Computed values

| Formula | Space group | Case | Functional | Remark | Total magnetic moment per atom [μB/atom] |
|---|---|---|---|---|---|
| MgMn2SSe2 | Imm2 | - | DFT (PBEsol) | not the ground state | 1.67 |
| Pr2Zr2O5S2 | I4/mmm | - | DFT (PBEsol) | - | 0.36 |
| Rb2NbI4Br2 | C2/m | - | r²SCAN+rVV10 | - | 0.00 |
| rock-salt magnesium sulfide | - | - | r²SCAN+rVV10 | - | 0.00 |
| Cs3Ca2PuO6 | C2/m | - | r²SCAN+U | - | 0.00 |
| Sc4C2As | Cmcm | - | r2SCAN meta-GGA | - | 0.00 |
| Y2Sc3 | R-3m | - | r2SCAN meta-GGA | - | 0.59 |
| FeScRuO5 | C2/m | - | r²SCAN+U | - | 0.00 |
| (110) Nb4Mo3Cr surface | P4/mmm | slab thickness = 4.5 Å | SOGGA | - | 0.24 |
| Ba2YCrO6 | Fm-3m | - | r²SCAN+U | - | 0.10 |
| CoF3 | R-3c | - | WC | - | 0.70 |
| K3SnTe3 | P2_1/c | - | r²SCAN+rVV10 | - | 0.00 |